Within DFT (PBEsol), Ir<sub>5</sub>Au [P4/mmm] is found to have a cell volume V of 87.36 Å³ and a number of formula units Z of 1.

WN (tungsten mononitride) [P6<sub>3</sub>mc] was studied in DFT (PBEsol), where its volume of the conventional unit cell equals 46.19 Å³ and its number of atoms in the cell equals 4.

Within DFT (r2SCAN), NdMgHg [P-62m] is found to have a unit cell volume (9 atoms) of 234.7 Å³.

C3H7NO2 [P-1] was studied in PET-OMAD-S+D3(BJ) (machine-learned potential), where its volume of the conventional unit cell equals 228.9 Å³ and its number of atoms in the cell equals 26.

Within r²SCAN+rVV10, TlPO<sub>3</sub> (thallium metaphosphate) [P-42<sub>1</sub>c] is found to have a unit-cell volume of 621.2 Å³ and a number of formula units Z of 8.

Within PET-OMat-S (machine-learned potential), Nb<sub>4</sub>Ru<sub>4</sub>CN<sub>3</sub> [I4mm] is found to have a conventional cell volume (Z = 2) of 295.2 Å³.

CaY [Pm-3m] was studied in DFT (r2SCAN), where its volume of the unit cell (2 atoms) equals 72.60 Å³.

Within r²SCAN+rVV10, KNiNpSe<sub>3</sub> [P2<sub>1</sub>/m] is found to have a volume of the unit cell of 328.8 Å³ and a number of formula units Z of 2.

Within PET-MAD-S 1.6 (machine-learned potential), CsCaBiBr<sub>6</sub> [P-31c] is found to have a unit cell volume of 780.9 Å³ and a number of atoms in the cell of 18.

InTa<sub>4</sub>Se<sub>8</sub> [R3m] was studied in DFT (r2SCAN), where its unit-cell volume (hexagonal axes, 39 atoms) equals 890.8 Å³.

Pt2CuZn [I4/mmm] was studied in PET-MAD-S 1.6 (machine-learned potential), where its volume of the unit cell (8 atoms) equals 110.6 Å³ and its volume per atom equals 13.83 Å³.

Within DFT (r2SCAN), Ni<sub>6</sub>Si<sub>2</sub>B [P-62m] is found to have a volume of the conventional unit cell (Z = 1) of 90.00 Å³ and a volume per atom of 10.00 Å³.

Within r²SCAN+rVV10, AgInTe<sub>2</sub> (silver indium telluride) [P-4m2] is found to have a volume of the conventional unit cell (4 atoms) of 133.6 Å³.

Within PET-OMat-S (machine-learned potential), V3WRu2 [Cmmm] is found to have a unit-cell volume of 334.4 Å³ and a number of formula units Z of 4.

BaZnF4 [Cmc21] was studied in AM05, where its cell volume V equals 361.9 Å³, its number of formula units Z equals 4 and its volume per atom equals 15.08 Å³.

W2Si3C5 [I-4m2] was studied in DFT (LDA), where its volume of the unit cell (Z = 2) equals 225.1 Å³ and its volume per atom equals 11.25 Å³.